Simulation summary

At the anisotropic Eliashberg theory in PBEsol level, AsPdZn (space group F4̄3m, no. 216) shows a Tc (aniso. Eliashberg) of 4.7 K.